Calculated properties

| crystal | space group | functional | result |
|---|---|---|---|
| Hf4NbMoC6 | Amm2 | r2SCAN | unit cell volume 283.6 Å³; number of formula units Z 2 |
| In2Al2PAs3 | P-4m2 | rev-vdW-DF2 | unit cell volume 205.3 Å³; number of atoms in the cell 8; volume per atom 25.66 Å³ |
| YHBrI | P63mc | vdW-DF3-opt1 | unit cell volume (Z = 2) 189.4 Å³ |
| V2SnC MAX phase | P63/mmc | r2SCAN | unit cell volume 108.2 Å³; number of atoms in the cell 8 |
| K2CuAuCl6 | C2/m | HSEsol | unit cell volume (Z = 2) 547.0 Å³ |
| YZrInGa | P4mm | PBEsol | unit cell volume (4 atoms) 85.52 Å³; volume per atom 21.38 Å³ |
| AuIn2Ga | R3m | MS-PBEl | unit cell volume (hexagonal axes, Z = 3) 279.4 Å³ |
| GeNb9O9Br20F | Cm | r2SCAN | unit cell volume (Z = 2) 1976 Å³; volume per atom 24.70 Å³ |
| Mg5ZrTa2N8 | Cm | r2SCAN | unit cell volume (Z = 2) 425.6 Å³; volume per atom 13.30 Å³ |
| UReB4 | Pbam | r2SCAN+rVV10 | unit cell volume 246.2 Å³; number of atoms in the cell 24; volume per atom 10.26 Å³ |
| cubic aluminum phosphide | - | WC | unit cell volume (Z = 4) 164.0 Å³; volume per atom 20.50 Å³ |
| Ti | Pm-3n | PBEsol | unit cell volume (8 atoms) 133.6 Å³ |
| ordered Cs0.5Rb0.5H | P4/mmm | PBE+D4 | unit cell volume (4 atoms) 117.2 Å³ |
| Sn2GeTe6 | P-3m1 | vdW-DF3-opt1 | unit cell volume (9 atoms) 266.9 Å³; volume per atom 29.66 Å³ |
| NaCu3O2 | R-3m | r2SCAN | unit cell volume (hexagonal axes) 261.0 Å³; number of formula units Z 3 |
| FrLuTe2 | P63/mmc | rVV10 | unit cell volume (Z = 2) 316.1 Å³ |
| K4PdAs2S8 | P-1 | r2SCAN+rVV10 | unit cell volume (15 atoms) 393.6 Å³; volume per atom 26.24 Å³ |
| CaMgN | R-3m | r2SCAN | unit cell volume (hexagonal axes, 18 atoms) 308.7 Å³ |
| BaMg2Sb2 | P-3m1 | r2SCAN+rVV10 | unit cell volume (Z = 1) 160.7 Å³ |
| β-Mg2P2O7 | C2/m | r2SCAN | unit cell volume 232.6 Å³; number of atoms in the cell 22; volume per atom 10.57 Å³ |
| ordered MgIn1.75Ga0.25 | P-1 | r2SCAN | unit cell volume 278.5 Å³; number of atoms in the cell 12; volume per atom 23.21 Å³ |
| HgZnSeTe | P3m1 | SevenNet-0 (machine-learned potential) | unit cell volume 240.5 Å³; number of formula units Z 2 |
| KMgH3 (potassium magnesium hydride) | Pm-3m | PET-OMAD-S (machine-learned potential) | unit cell volume (Z = 1) 62.92 Å³ |
| Cs2NaNiF6 | C2/m | r2SCAN+U | unit cell volume 664.0 Å³; number of atoms in the cell 40 |